First-principles data

Task: estimate the r2SCAN+U ΔSCF, scaled to measurement result for La5YSc4Al5SiO23N (space group C2, monoclinic).
Answer: estimated energy of the first Ce³⁺ 4f–5d absorption band 1.74 eV

Q: What does MACE-MPA-0 (machine-learned potential) give for Mg4CuO5 (space group I4/m, tetragonal)?
A: The heat of formation is -2.36 eV per atom.

Task: estimate the r2SCAN with HSE06 band edges result for Y on Th's site in Rb4ThMo4O16 (space group C2/c) (in the growth that favours it most).
Answer: formation energy (EF = Eg/2) 0.52 eV

Task: estimate the DFT-r2SCAN result for K3Cu8Se6 (space group C2/m, monoclinic).
Answer: nearest-neighbour bond length d(Cu–Se) 2.36 angstrom and nearest-neighbour bond length d(K–Se) 3.31 angstrom

Q: What does r2SCAN+rVV10 give for Gd2TeS2 (space group P-3m1)?
A: The energy above the ground-state hull is 2 meV per atom, the cohesive energy is 5.59 eV per atom, the volumetric mass density is 6.25 g/cm^3 and the formation energy with SOC is -2.138 eV per atom.

Q: What does DFT-r2SCAN give for Sr3CaMg8 (space group R3m)?
A: The ρ × λ (worst axis) is 16.1 ×10⁻¹⁶ Ω m².

Task: estimate the r2SCAN+rVV10 result for C4H3CuI2N2 (space group P212121, orthorhombic).
Answer: a-axis hole mass mh,a 0.50 m_0

Task: estimate the r2SCAN+U result for nickel orthotitanate (Ni2TiO4) (space group Fd-3m, cubic) (at 300 K).
Answer: frequency below which phonons contribute 50% of κL 73 cm-1 and frequency below which phonons contribute 90% of κL 189 cm-1

Q: What does r2SCAN+rVV10 with HSE06 band edges give for hydrogen in an interstitial position in MgBeSn2As4 (space group I-4, tetragonal) (in the growth that favours it most)?
A: The formation energy E_f of the defect with charge +1 for a Fermi level at the top of the valence band is 1.02 eV, the formation energy E_f of the defect with charge 0 for a Fermi level at the top of the valence band is 2.14 eV and the formation energy E_f of the defect with charge -1 for a Fermi level at the top of the valence band is 2.75 eV.

Q: What does DFT-r2SCAN give for PaH2Te (space group Pmmn)?
A: The average Bader volume per Pa atom is 19.6 Å3, the average Bader volume per H atom is 5.9 Å3 and the average Bader volume per Te atom is 31.0 Å3.

Task: estimate the r2SCAN shifted to the HSE06 gap result for Y2CrO6 (space group I-42m).
Answer: ordinary index no at 589 nm (E ⊥ c) 2.16 and c-axis refractive index at 589 nm 2.19

Task: estimate the PET-MAD-S 1.6 (machine-learned potential) result for calcium orthostannate (Ca2SnO4) (space group Pbam, orthorhombic) (+3% biaxial strain in the (001) plane).
Answer: lowest optical-branch frequency at the BZ center (negative for an imaginary mode) 100.4 cm-1